- amorphous Ga₄₀O₆₀, substitutional antimony impurity at the gallium site (Sb_{Ga}), mean over sites: HSE06 (remark: this method failed its lab check; a learned potential made the glass) effective Hubbard U in charge state +1 -0.74 eV, effective Hubbard U in charge state 0 2.40 eV
- amorphous Al₂₅Hf₁₂.₅O₆₂.₅, substitutional indium impurity at the aluminum site (In_{Al}), mean over sites: HSE06 (remark: this method failed its lab check; a learned potential made the glass) effective Hubbard U in charge state -1 -1.05 eV